Compound  Symmetry  Functional  Unit cell volume [Å³]  Number of formula units Z  Volume per atom [Å³]
Sc6Mg2C  Fm-3m, No. 225  r²SCAN  790.6  4  21.96